Computed values

1. BiAgSCl2 [Cmcm, #63], Sm-on-Bi substitution (SmBi): r2SCAN with HSE06 band edges unpaired electrons outside 4f shells (charge +1) 1, unpaired electrons outside 4f shells (charge 0) 0.00
2. Ca4Ag3In [R-3m]: r2SCAN meta-GGA states at the Fermi level per eV per atom of its element (Ca 3d) 0.39, states at the Fermi level per eV per atom of its element (Ag 4d) 0.028, states at the Fermi level per eV per atom of its element (In 5s) 0.025, states at the Fermi level per eV per atom of its element (In 5p) 0.83
3. omega-Al7Cu2Fe: r2SCAN meta-GGA field gradient Vzz (Fe) 0.60 ×10²¹ V/m², field gradient's asymmetry (Fe) 0.00, field gradient Vzz (Cu) -1.61 ×10²¹ V/m², field gradient's asymmetry (Cu) 0.07, quadrupole coupling size (Cu) 8.56 MHz, highest NQR line (Cu) 4.28 MHz
4. (B2O3)0.515(GeO2)0.242(SiO2)0.242 glass: r2SCAN+rVV10 (remark: a learned potential made the glass) harmonic heat capacity (500 K) 0.980 J/(g K), harmonic heat capacity (600 K) 1.06 J/(g K)
5. Te33.33O66.67 glass (at.%), holes trapped by the film itself: HSE06 hybrid DFT (remark: this method missed its lab check; a learned potential made the glass; often inside a band) standard deviation over sites of the vertical level above valence band (charge +1 to +2) 0.12 eV
6. ZnRh2Cr [Fm-3m, #225]: r2SCAN meta-GGA log moment slope with log volume 1.34, hydrostatic bulk modulus 198 GPa
7. TaTi3C [C2/m, #12]: r2SCAN meta-GGA unscreened plasma energy of free electrons 2.57 eV, least unscreened plasma energy over polarisations 2.17 eV, lowest plasmon 20.11 eV, sunlight absorbed by an opaque piece 44 %, daylight through a 10 nm film 26 %, width of hyperbolic range 0.00 eV
8. Cs3ClF6 [Immm, #71]: r2SCAN meta-GGA r2SCAN gap without the coupling 2.81 eV
9. Sr4Sb2O [P21/m, #11]: r2SCAN+rVV10 calculated band gap 0.94 eV
10. Rh2PtGa3 [P-3m1]: r2SCAN meta-GGA net spin moment (with spin-orbit coupling) 0.53 μB per formula unit
11. Ti3GeC2 [P63/mmc, #194], neutral Ge vacancy (VGe), under germanium-rich conditions: r2SCAN meta-GGA unrelaxed formation energy 2.14 eV, change of net moment 0.0 μB
12. In2Eu [P63/mmc, #194]: r2SCAN meta-GGA site moments (Eu) 6.90 μB
13. SnSe2 [Ibam, #72]: r2SCAN+rVV10 formation energy -0.33 eV per atom [experiment: SnSe2 (P-3m1): formation enthalpy = -124.7 kJ/mol (298 K)]
14. CaTa2O(P4O13)(P2O7) [C2/m], F on O's site, site 4i at 0.28 0 0.46: r2SCAN with HSE06 band edges (remark: further charges may be stable; Its formation energy is below zero at every Fermi level, so either the crystal takes up this defect in bulk, or a competing phase that would limit it isn't listed) emission width at 300 K (hole capture at charge 0) 0.83 eV
15. RhMo2Ta3 [Cmmm, #65]: r2SCAN meta-GGA interband ε2 (3 eV) 17, interband ε2 (5 eV) 16
16. Ba6Sr2Pt [Fm-3m]: r2SCAN meta-GGA volume 58.5 Å³ per atom